First-principles data

DFT-LDA gives rhombohedral Ga3Al2N4As in R3m a volume of the conventional unit cell (hexagonal axes) of 384.7 Å³ and a number of formula units Z of 3. DFT (PBEsol) gives ScZrRuCo in P4mm a volume of the conventional unit cell (4 atoms) of 63.12 Å³.